Calculated properties

Compound, Symmetry, System, Theory, Result
zinc blende Ge0.5Si0.5, -, -, r2SCAN with independent particles and G0W0's gap, polarization anisotropy of the absorption onset 0.00 eV; independent-particle electronic dielectric constant 11.84; theoretical maximum solar cell efficiency for a film 500 nm thick 3.8 %; absorption coefficient at 589 nm 0.00 per μm
Ba4Ta2O9, #176, "gap: own, wavelength: 589, thickness: 500", r2SCAN with independent particles and r2SCANh's gap, polarization anisotropy of the absorption onset 0.25 eV; absorption coefficient at 589 nm 0.00 per μm; theoretical maximum solar cell efficiency for a film 500 nm thick 0.0 %; independent-particle electronic dielectric constant 3.67; Abbe coefficient 37.9
Sr4Sn2Se9, #55, -, r2SCAN+rVV10 with independent particles and HSE06's gap, polarization anisotropy of the absorption onset 0.35 eV; independent-particle electronic dielectric constant 6.95; theoretical maximum solar cell efficiency for a film 500 nm thick 23.8 %; absorption coefficient at 589 nm 5.57 per μm
PdGe11O24, #5, "gap: own, wavelength: 589, thickness: 500", r2SCAN with independent particles and r2SCANh's gap, polarization anisotropy of the absorption onset 0.04 eV; absorption coefficient at 589 nm 0.00 per μm; theoretical maximum solar cell efficiency for a film 500 nm thick 1.8 %; independent-particle electronic dielectric constant 4.28; Abbe coefficient 23.6
Cu4Mg2HfTiO8, #5, "gap: HSE06, wavelength: 589, thickness: 500", r2SCAN with independent particles and HSE06's gap, polarization anisotropy of the absorption onset 0.00 eV; absorption coefficient at 589 nm 0.00 per μm; theoretical maximum solar cell efficiency for a film 500 nm thick 5.2 %; independent-particle electronic dielectric constant 5.10; Abbe coefficient 8.4